Calculated properties

r2SCAN predicts that substitutional Mn on the Sn site (MnSn) in Ta3Sn (space group Pm-3n) (sublattice concentration 1/8) has an a-axis lattice constant of 5.268 angstrom, an avg. dopant–NN distance (12 neighbors) of 2.857 angstrom and a change in cell volume per atom of -1.416 %.

r2SCAN with HSE06 band edges gives substitutional Li on the Sr site (LiSr) in ordered Sr0.75Ca0.25O (space group Cmmm) (position 2a, x/a = 0, y/b = 0, z/c = 0) (remark: further charges may be stable) a zero-phonon line for electron capture in charge state 0 of 3.98 eV, a relaxation energy for electron capture in charge state 0 of 0.87 eV, a mean phonon energy ħω for electron capture at q = 0 of 42 meV, a lower-bound Huang-Rhys factor for capture of an electron by the defect with charge 0 of 20.6, a classical barrier height Eb for radiationless electron capture at defect charge 0 of 2.76 eV and an emission peak energy for radiative electron capture in charge state 0 of 3.11 eV.

r2SCAN gives BaCuO6I (space group P-31c) a volume of 14.9 Å3/atom.

r2SCAN gives TlV2O6 (space group C2/m) a luminous transmittance T_lum for a 10 nm thin film of 79 %, a width of the hyperbolic region of 0.25 eV and a mean ε2 over 800–2500 nm (interband only, no Drude term) of 3.0.

r2SCAN predicts that TiTaP2 (space group P-3m1) has a rigidity modulus of 94.8 GPa, an E-modulus of 239 GPa, a Poisson's coefficient ν of 0.26, a D_calc of 7.67 g cm⁻³, a B of 155 GPa and a universal anisotropy factor AU of 2.3.

WC gives Hf2InN (space group R-3m) (uniaxially strained by +2% along [11-20], zero transverse strain) an electronic DOS in a window of about ±0.2 eV centered on the Fermi energy of 0.403 states/eV per atom.

r2SCAN+rVV10 gives a-Zn-Si-O (cation ratio Zn:Si = 70:30) (remark: a learned potential made the glass) a material density of 4.35 g cm⁻³.

r2SCAN predicts that the (110) ordered GaAs0.25P0.75 surface (space group P-43m) (top layer Ga2AsP, then Ga2P2, from the bulk band edges) has an E_vac − E_CBM of 3.82 eV.

the study of a defect (r2SCAN, against HSE06's band edges) gives interstitial H in Be4PoTe3 (space group I-42m) a ΔEf of the defect at midgap under optimal growth conditions for its formation of 1.66 eV.

r2SCAN gives LiAsF6·H2O (space group Imma) an elastic stiffness C11 of 50.0 GPa, an elastic stiffness C12 of 17.7 GPa, an elastic stiffness C13 of 11.0 GPa, an elastic stiffness C22 of 66.1 GPa, an elastic stiffness C23 of 13.5 GPa and an elastic stiffness C33 of 34.6 GPa.

r2SCAN predicts that ordered Hf0.25Zr0.75As (space group P3m1) has an E_form of -1.29 eV atom⁻¹.

r2SCAN+rVV10 predicts that thallium bismuth telluride (10-14) [R-3m] with a tantalum(100) [Im-3m] overlayer (remark: this method failed a lab check: work of separation) has an interface separation energy of 2.79 J m⁻².